r²SCAN run on PbWO6Se (space group No. 2) finished: formation energy relative to the convex hull = 0.0 meV/atom, atomization energy per atom = 5.04 eV per atom, volumetric mass density = 7.06 g/cm^3, E_form (SOC) = -1.617 eV per atom
r²SCAN+rVV10 run on InTeO3Cl (space group No. 14) finished: rms displacement of Cl along the a axis at 298 K = 0.101 Å, root-mean-square displacement of chlorine atoms along b at 298 K = 0.146 Å, root-mean-square displacement of chlorine along the c axis at 298 K = 0.100 Å, rms displacement of O along the a axis at 298 K = 0.121 Å, root-mean-square displacement of oxygen atoms along b at 298 K = 0.091 Å, root-mean-square displacement of oxygen along the c axis at 298 K = 0.087 Å